DFT results

r²SCAN+rVV10 run on ReH2Br6 (P21/c) finished: magnetic moment = 0.00 μB/atom
DFT-HSE06 run on FePt2Ni (P4/mmm) finished: magnetic moment = 1.42 μB/atom